Task: estimate the r2SCAN result for AlMoMn2 in Fm-3m.
Answer: site moments (Mn) 3.39 μB, site moments (Mo) -1.13 μB and site moments (Al) -0.06 μB

Q: What does r2SCAN give for Cr8FeZn3S16 in R3m?
A: The mean phonon frequency (Zn) is 152 cm-1, the mean phonon frequency (Fe) is 182 cm-1, the mean phonon frequency (Cr) is 236 cm-1 and the mean phonon frequency (S) is 277 cm-1.

Task: estimate the r2SCAN result for ZnPtTeO6 in P-31c.
Answer: rms displacement along one axis at 298 K (Zn) 0.085 Å, rms displacement along one axis at 298 K (Pt) 0.054 Å, rms displacement along one axis at 298 K (Te) 0.056 Å and rms displacement along one axis at 298 K (O) 0.074 Å

Task: estimate the r2SCAN result for RhPd2Si in Fmmm.
Answer: interband ε2 (0.5 eV) 65, interband ε2 (0.75 eV) 42, interband ε2 (1 eV) 36, interband ε2 (1.25 eV) 33, interband ε2 (1.5 eV) 33 and interband ε2 (2 eV) 27